First-principles data

compound & space group & system & theory & remark & result \\
\hline
Ag2ZnSnTe3S & Cm & - & r²SCAN+SOC & The undoped crystal's own electrons and holes change the coefficient by 10 μV/K or more up to 10¹⁹ per cm³ at 300 K, up to 10²⁰ at 600 K and up to 10²⁰ at 900 K, and the second set's often at heavier doping and lower temperature too. Those values, of which some even have their sign reversed, hang on the gap, and on giving electrons and holes the same relaxation time. r2SCAN usually makes a gap too narrow. HSE06 gives these bands a gap of 0.39 eV & undoped electrical conductivity over relaxation time at 300 K 0.44 ×10¹⁸ per Ω m s; undoped electrical conductivity over relaxation time at 600 K 1.8 ×10¹⁸ per Ω m s; undoped electrical conductivity over relaxation time at 900 K 4.4 ×10¹⁸ per Ω m s \\
TaMnPt6 & P4/mmm & - & DFT-r2SCAN & - & density of states at the Fermi level with spin-orbit coupling 0.45 per eV per atom; SOC-corrected cohesive energy 5.86 eV/atom \\
Sc-Ni-Ga compound Sc5NiGa2 & Pbam & - & DFT-r2SCAN & - & absolute value of the nuclear quadrupole coupling constant of gallium 30.2 MHz; highest ν_NQR(Ga) 15.1 MHz \\
La2Rh5Cu2Sb & P4/mbm & - & DFT-HSE06 & - & calculated electronic band gap 0.00 eV \\
C8H14CdCl2N6O2 & P-1 & - & r²SCAN+rVV10 & - & mean Cd Bader volume 18.3 Å^3; mean C Bader volume 7.0 Å^3; mean O Bader volume 18.3 Å^3; mean N Bader volume 14.2 Å^3; mean H Bader volume 5.0 Å^3; mean Cl Bader volume 31.6 Å^3 \\
Ba-Mg-Ga compound Ba2Mg3Ga2 & C2/m & - & DFT-r2SCAN & - & formation energy -0.28 eV/atom \\
CuGe3P4 & Pmn2_1 & - & DFT-r2SCAN & - & incompressibility 83 GPa \\
K2LiCrH6 (potassium lithium chromium hydride) & P-3m1 & - & DFT-r2SCAN & - & me* in the ab plane 1.5 m_e; electron effective mass me* along the c direction 0.83 m_e \\
TiAgF6 & P-1 & +1.5% biaxial strain in the (001) plane & DFT-r2SCAN & without LO-TO splitting & highest phonon wavenumber at q = 0 (without LO–TO splitting) 630 cm^-1 \\
Hf-Co-Cu compound Hf5Co4Cu & P4/mmm & - & DFT-r2SCAN & - & calculated electronic band gap 0.00 eV \\
Sc-Ti-Ni compound Sc5TiNi6 & Immm & - & DFT-r2SCAN & - & CIE L* 67; CIELAB a* (+ red, − green) 6; CIELAB b* (+ yellow, − blue) -3; chroma in the CIE L*a*b* colour space 7 \\
CsRb3K2I6 (cesium rubidium potassium iodide) & C2/m & - & r²SCAN+rVV10 & - & energy above the convex hull 15 meV atom⁻¹; cohesive energy Ec 2.86 eV/atom; volumetric mass density 3.53 g/cm3; energy of formation including the spin-orbit interaction -1.691 eV/atom \\
AgCr2S4 (silver chromium sulfide) & Fd-3m & - & DFT-r2SCAN & - & spontaneous magnetization 0.46 T; spin polarisation at the Fermi level 61 % \\
two-layer NbTe2Br2 & - & - & r²SCAN+rVV10 & this method failed a lab check: work of separation & work of adhesion (Wad) 0.242 J/m^2 \\
V10Si6P & P-31m & - & DFT-r2SCAN & - & Drude plasma frequency 2.45 eV; rms Fermi velocity ⟨v_F²⟩^(1/2) 2.16 ×10⁵ m/s; bulk resistivity × electron mean free path 19.0 ×10⁻¹⁶ Ω m²; minimum plasma frequency 2.43 eV; plasma frequency along the direction where it is highest 2.50 eV; resistivity × MFP along the best axis 18.9 ×10⁻¹⁶ Ω m² \\
MoRh3/diamond(111) stack & - & - & DFT-r2SCAN & - & specific interfacial energy 3.93 J/m^2 \\